compound; space group; method; remark; result
U₂NiZnSn₂; P6̄m2; GGA-PBEsol; another spin order may be lower; total magnetization per formula unit 4.80 μB
Tl2AgCeCl6; P21/c; r2SCAN+U; -; total spin moment 1.0 μB per formula unit
HfNiAl; Pnma; r²SCAN; -; total spin moment per formula unit 0.00 μB
LiSnF₃; P4mm; r²SCAN; -; total magnetic moment 0.00 μB per formula unit